DFT results

| formula | symmetry | method | result |
|---|---|---|---|
| Ag2GaInSe4 | I-4 | PBEsol | unit cell volume 412.2 Å³; number of formula units Z 2 |
| AgCo | P-6m2 | revPBE | unit cell volume (Z = 1) 30.06 Å³; volume per atom 15.03 Å³ |
| CsCl-type YZn | - | PBEsol | unit cell volume 43.64 Å³; number of atoms in the cell 2 |
| O6Ti2Zr | P4_2/mnm | r²SCAN | unit cell volume (Z = 2) 201.4 Å³ |
| Be2HgTe3 | Imm2 | SG4 | cell volume (12 atoms) 303.9 Å³; volume per atom 25.33 Å³ |
| Ti4NiCo | P4/mmm | PBEsol | unit cell volume (Z = 1) 83.33 Å³ |
| B1 lead(II) selenide | - | WC | unit-cell volume (8 atoms) 226.5 Å³ |
| silicon dicarbodiimide (Si(CN2)2) | I4_122 | r²SCAN | conventional cell volume (Z = 8) 2159 Å³ |